Computed values

Task: estimate the r2SCAN result for trigonal LaRh2O6 in P-31m, #162 (at 300 K).
Answer: median free path (heat carriers) 12 nm, median speed (heat carriers) 2.6 km/s and median lifetime (heat carriers) 5.7 ps

Q: What does r2SCAN+U+rVV10 give for triclinic MgNiCo5O12 in P1, #1?
A: The largest spin moment within a sphere is 1.01 μB.

Q: What does LDA+U give for rhombohedral MgLa2HfO6 in R-3, #148 (on the lattice of MgLa2GeO6)?
A: The static dielectric constant is 31.2.

Q: What does r2SCAN give for monoclinic Sr2In2Ga in C2/m, #12?
A: The field gradient Vzz (Ga) is 1.42 ×10²¹ V/m², the field gradient's asymmetry (Ga) is 0.71, the quadrupole coupling size (Ga) is 5.89 MHz and the highest NQR line (Ga) is 3.18 MHz.

Task: estimate the r2SCAN+rVV10 result for monoclinic SmHoNCl3 in C2/m, #12.
Answer: volume 22.7 Å³ per atom

Q: What does r2SCAN give for monoclinic Ba3ZnIrO6 in C2/c, #15?
A: The shear modulus is 24.5 GPa, the Young's modulus is 67.8 GPa, the Poisson ratio is 0.38, the density is 7.44 g/cm³, the hydrostatic bulk modulus is 96.1 GPa and the universal anisotropy index is 13.

Q: What does r2SCAN give for monoclinic Pd2Pt8Cu in C2/m, #12?
A: The resistivity times mean free path along worst axis is 13.3 ×10⁻¹⁶ Ω m².

Task: estimate the PBEsol result for monoclinic ZrTi6C2N5 in Cm, #8 (-2% uniaxial strain along [010]).
Answer: density of states within about 0.4 eV of the Fermi level 0.334 states/eV per atom, energy relative to the unstrained cell 7.598 meV/atom and uniaxial stress, positive in tension -12.89 GPa

Q: What does r2SCAN give for tetragonal ScRuRhSi2 in I-4m2, #119?
A: The permittivity at 633 nm (ε1) is 4.1 and the permittivity at 633 nm (ε2) is 22.

Task: estimate the r2SCAN result for orthorhombic La3Pd5Al6 in Pmmn, #59.
Answer: states at the Fermi level 0.47 per eV per atom

Q: What does r2SCAN give for tetragonal V5Fe4Ru in P4/mmm, #123?
A: The states at the Fermi level is 0.99 per eV per atom.

Q: What does r2SCAN give for the oxygen interstitial in rhombohedral Mn3CoSi4 in R3, #146?
A: The binding energy of one added O atom is 0.20 eV, the volume that one added O atom takes up is 11.2 Å³ and the change of the cell's net moment with one O atom added is -0.09 μB.